First-principles data

Within r²SCAN+rVV10, AuRbBr3 (space group C2/m, monoclinic) is found to have an elastic constant (C44) of 7.4 GPa, an elastic constant (C55) of 11.3 GPa, an elastic constant (C66) of 6.5 GPa, an elastic constant (C15) of 2.8 GPa, an elastic constant (C25) of -7.1 GPa and an elastic constant (C35) of 0.0 GPa.
Within HISS, BiPdRh (space group P4/nmm, tetragonal) (remark: doubtful: the cell is unstable against strain in DFT) is found to have an elastic constant C11 of 172.1 GPa, an elastic constant C12 of 111.8 GPa, an elastic constant C13 of 104.7 GPa, an elastic constant C33 of 222.2 GPa and an elastic constant C44 of -38.16 GPa.
Within optB86b-vdW, AgI (space group P63mc, hexagonal) is found to have an energy of formation of -0.18 eV per atom. Experimentally, AgI (phase not stated) has a formation enthalpy of -61.84 kJ/mol (298 K).
ordered Cd0.375Hg0.25Zn0.375S (space group P3m1, trigonal) was studied in Stillinger-Weber (force field), where its bulk modulus equals 78 GPa.
Within DFT-HSE06, InZnScLu (space group I4/mmm, tetragonal) is found to have a volume of 21.9 Å³ per atom.
GaCsPo2 (space group I4/mcm, tetragonal) was studied in DFT-r2SCAN, where its density equals 6.35 g/cm³, its energy above competing phases equals 31 meV/atom and its cohesive energy equals 2.64 eV/atom.
Within r²SCAN+SOC, positive charge carriers (holes) in Rh3HoC (space group Pm-3m, cubic) (remark: The undoped crystal's own electrons and holes change the coefficient by 10 μV/K or more up to 10²⁰ per cm³ at 300 K, up to 10²¹ at 600 K and up to 10²¹ at 900 K, and the second set's often at heavier doping and lower temperature too. Those values, of which some even have their sign reversed, hang on the overlap, and on giving electrons and holes the same relaxation time. r2SCAN can close a real gap. In the DFT code and without spin-orbit coupling, HSE06 gives these bands no gap) is found to have a highest power factor over relaxation time (300 K) of 4.5 ×10¹⁰ W/(m K² s), a highest power factor over relaxation time (600 K) of 8.2 ×10¹⁰ W/(m K² s) and a highest power factor over relaxation time (900 K) of 11 ×10¹⁰ W/(m K² s).
Ag2CuSnSe3S (space group Cm) was studied in r²SCAN+rVV10, where its computed band gap with spin-orbit coupling equals 0.00 eV.
W5SiB18 (space group P3m1, trigonal) was studied in DFT-r2SCAN, where its net moment equals 0.00 μB per atom.
Within DFT-r2SCAN, SnSrO3 (space group C2/m, monoclinic) is found to have a bulk modulus of 114 GPa.
Within r²SCAN+rVV10 with HSE06 band edges, Pnma TiSi(001) on F-43m CdTe(110) (remark: this method failed a lab check: a barrier's change between two metals on one substrate) is found to have an electron barrier of 0.48 eV and a hole barrier of 0.81 eV.
Sn3Sc (space group Pm-3m, cubic) was studied in r²SCAN, from the optical spectrum, where its plasma energy of the free electrons equals 7.30 eV.
Within r²SCAN+U, Mn3Y2Sb3O14 (space group C2/m, monoclinic) is found to have a magnetisation of 0.18 T.
Co8W (space group I4/mmm, tetragonal) was studied in DFT-r2SCAN, where its plasma frequency equals 4.14 eV, its rms Fermi velocity equals 2.74 ×10⁵ m/s, its resistivity times mean free path equals 8.77 ×10⁻¹⁶ Ω m², its lowest plasma frequency equals 3.59 eV, its highest plasma frequency equals 5.05 eV and its resistivity times mean free path along best axis equals 6.02 ×10⁻¹⁶ Ω m².
Within r²SCAN+U, WMgLa2O6 (space group P-1, triclinic) (remark: has imaginary modes; without LO-TO splitting) is found to have a top optical phonon of 724 cm⁻¹.
Within HSE06+SOC, electrons in the conduction band of β-MoAg2O4 is found to have a highest power factor over relaxation time (with a coefficient of at least 100 microvolt per K, 300 K) of 3.7 ×10¹⁰ W/(m K² s).